Calculated properties

Task: estimate the hybrid DFT (HSE06) result for rhombohedral Mg$_{2}$Pt$_{3}$O$_{8}$ (R$\bar{3}$m).
Answer: calculated bandgap 3.51 eV

Q: What does hybrid DFT (HSE06) give for trigonal Si$_{2}$OS$_{3}$ (P$\bar{3}$1m)?
A: The calculated bandgap is 4.56 eV.